Calculated properties

Formula  Symmetry  Method  Result
NiPtRu2  Pmmm  r²SCAN  cell volume (4 atoms) 53.34 Å³
Al3InGa4As8  R3m  GGA-PBEsol  unit cell volume (hexagonal axes, 48 atoms) 1125 Å³; volume per atom 23.43 Å³
NbSi  P2_13  rSCAN  unit cell volume 128.0 Å³; number of atoms in the cell 8
Hf2CS  R3m  GGA-PBEsol  unit cell volume (hexagonal axes) 173.5 Å³; number of atoms in the cell 12; volume per atom 14.46 Å³
C2TaTi  P4/mmm  r²SCAN  unit cell volume 42.60 Å³; number of formula units Z 1
ZrNbFe2P2  Pmn21  GGA-PBEsol  cell volume V (12 atoms) 155.5 Å³
rock-salt CaSe  Fm-3m  GGA-PBEsol  volume of the conventional unit cell 202.0 Å³; number of formula units Z 4
CuFeSe2  P-42m  MS2  volume of the conventional unit cell 165.6 Å³; number of atoms in the cell 8
La2N  P-3m1  GGA-PBEsol  unit cell volume 75.49 Å³; number of atoms in the cell 3; volume per atom 25.16 Å³
Cr2Pd9Ti  P4/mmm  MACE-MPA-0 (machine-learned potential)  cell volume V 182.4 Å³; number of formula units Z 1
YRu3AlSb  P-6m2  PET-OMat-S (machine-learned potential)  unit-cell volume 110.0 Å³; number of atoms in the cell 6
Ge3Hg6Se11  P1  r²SCAN  volume of the unit cell 573.2 Å³; number of formula units Z 1
As2GaIn  Cm  GGA-PBE  conventional cell volume 426.1 Å³; number of formula units Z 4
AlCs2I6K  Fm-3m  r²SCAN  cell volume V 1819 Å³; number of atoms in the cell 40
CaGa2Li2N4Sr  P-1  PBE0  unit cell volume (20 atoms) 247.2 Å³
SiSn  P6_3/mmc  PET-OMAD-S (machine-learned potential)  unit cell volume 88.57 Å³; number of formula units Z 2; volume per atom 22.14 Å³